First-principles data

| crystal | space group | case | method | remark | E_form (EF at midgap) [eV] |
|---|---|---|---|---|---|
| Al2GaN3 | Cc | Si-for-Ga substitution, defect formation energy minimized over growth conditions | r²SCAN with HSE06 band edges | - | -0.35 |
| K2GeSe3 | P-1 | Ge vacancy, defect formation energy minimized over growth conditions | r²SCAN+rVV10 with HSE06 band edges | - | 1.03 |
| DyNa3Cl6 | P21/c | Hf-for-Dy substitution, defect formation energy minimized over growth conditions | r²SCAN+rVV10 with HSE06 band edges | further charges may be stable | -0.62 |
| CaHfS3 | Pnma | Ca vacancy, in the growth that favours it most | r²SCAN with HSE06 band edges | further charges may be stable | 1.06 |
| InS | Pnnm | As-for-S substitution, defect formation energy minimized over growth conditions | r²SCAN with HSE06 band edges | - | 1.15 |
| BaCuScTe2Se | Cmcm | Zr on Sc's site, in the growth that favours it most | r²SCAN+rVV10 with HSE06 band edges | further charges may be stable | 0.30 |
| MgCaSi2O6 | C2/c | O vacancy, 8f (0.13, 0.1, 0.69), growth conditions giving the lowest defect formation energy | r²SCAN with HSE06 band edges | further charges may be stable | 0.99 |
| SnHfSi2O7 | C2 | Sb-for-Sn substitution, defect formation energy minimized over growth conditions | r²SCAN with HSE06 band edges | further charges may be stable | 1.01 |